DFT results

| Formula | Space group | Method | Result |
|---|---|---|---|
| TaNbW2Si8 | P-1 | DFT-LDA | unit cell volume 163.9 Å³; number of atoms in the cell 12 |
| MgMn2NbO6 | P1 | HSE | unit cell volume 109.7 Å³; number of atoms in the cell 10; volume per atom 10.97 Å³ |
| RbPbF₃ | R3c, No. 161 | r²SCAN | unit cell volume (hexagonal axes) 615.9 Å³; number of atoms in the cell 30 |
| Ba₂NiF₆ | I4/mmm, No. 139 | r²SCAN+U | unit cell volume (Z = 2) 268.0 Å³; volume per atom 14.89 Å³ |
| LaCuSeTe | R-3m, No. 166 | GGA-PBEsol | unit cell volume (hexagonal axes, 24 atoms) 625.8 Å³ |
| Mg₃Ag₇In₂ | I4/mmm, No. 139 | r²SCAN | unit cell volume (Z = 2) 439.0 Å³ |
| RbHg₂AlTe₄ | I222, No. 23 | r²SCAN | unit cell volume 609.9 Å³; number of formula units Z 2 |
| BaAs | P-62m, No. 189 | r²SCAN+rVV10 | unit cell volume (12 atoms) 429.0 Å³ |